At the r2SCAN+rVV10 level, SnMo2O7 (Cmmm) shows a cell volume (Z = 2) of 266.0 Å³ and a volume per atom of 13.30 Å³. According to PBEsol, TlScS2 (P6_3/mmc) has a unit-cell volume (Z = 2) of 177.4 Å³. At the PBEsol level, Ca2Cu3AlGa4 (P-4m2) shows a unit-cell volume (10 atoms) of 176.9 Å³. According to r2SCAN, Re6CoGe (P-6m2) has a cell volume V (8 atoms) of 111.8 Å³. At the r2SCAN level, SrPdAs (P-6m2) shows a unit-cell volume (3 atoms) of 71.31 Å³. According to LDA, Pt has a unit cell volume of 59.40 Å³ and a number of atoms in the cell of 4. According to SevenNet-0 (machine-learned potential), Ag5Pt5Sn2 (Pmmm) has a volume of the unit cell (Z = 1) of 210.8 Å³. According to r2SCAN, TaPd10Cu4 (C2/m) has a conventional cell volume (Z = 2) of 427.8 Å³. According to PBE+D3, CdZn2Te3 (P3m1) has a cell volume of 184.9 Å³ and a number of atoms in the cell of 6. At the r2SCAN level, Ca2CuCoN2 (Pmmm) shows a unit cell volume of 90.18 Å³ and a number of atoms in the cell of 6. According to PET-OMAD-S (machine-learned potential), FeB-type YNi (Pnma) has a volume of the conventional unit cell (Z = 4) of 154.9 Å³. According to r2SCAN, Li6LaSc (P4/mmm) has a volume of the unit cell of 183.6 Å³, a number of atoms in the cell of 8 and a volume per atom of 22.95 Å³.